Simulation summary

compound, space group, theory, result
LuSiO2N, C2/c, r2SCAN meta-GGA, conventional cell volume 751.8 Å³; number of formula units Z 12; volume per atom 12.53 Å³
HfAl6, Cmmm, r2SCAN meta-GGA, conventional cell volume 461.7 Å³; number of atoms in the cell 28; volume per atom 16.49 Å³